NbVFe2 in P4/mmm
functional: r²SCAN
net magnetic moment: 2.38 μB per formula unit

MgSb2Te4 in R-3m
functional: r²SCAN
net magnetic moment: 0.00 μB per formula unit

PdAs2O6 in P-31m
functional: r²SCAN
net magnetic moment: 0.00 μB per formula unit

NaBe2As2 in P-3m1
functional: r2SCAN+rVV10
net magnetic moment: 0.00 μB per formula unit

Bi2InTe3Cl3 in P31m
functional: r2SCAN+rVV10
net magnetic moment: 0.00 μB per formula unit

Cr2FeIr9 in P-3m1
functional: r²SCAN
remark: doubtful: two programs disagree under PBEsol; another spin order may be lower
net magnetic moment: 6.14 μB per formula unit

Cu2FeSnSe4 in Fmm2
functional: PBEsol
net magnetic moment: 0.00 μB per formula unit

C16H16CuO4 in P-1
functional: r2SCAN+rVV10
net magnetic moment: 1.00 μB per formula unit